Computed values

r2SCAN+U gives monoclinic CoMn₂SiO₄ [Cm] a Mn quadrupolar coupling magnitude of 27.7 MHz, a frequency of the uppermost Mn NQR line of 8.03 MHz, a principal EFG component Vzz at the Si site of -1.43 ×10²¹ V/m² and a ηQ(Si) of 0.67.